Calculated properties

Calculations on Ba2CaMgPb2 [Pmc21] (1 + 1 superlattice) with r²SCAN yield a density of 5.756 g/cm³, a mean distance to the nearest neighbour of 3.316 Å, a lattice constant a of 5.200 Å, a lattice constant b of 9.533 Å, a lattice constant c of 8.770 Å and a mean distance from Ca to its 4 nearest neighbours of 3.252 Å.